CaAg in Pnma by DFT (r2SCAN) => resistivity times mean free path along worst axis 22.6 ×10⁻¹⁶ Ω m²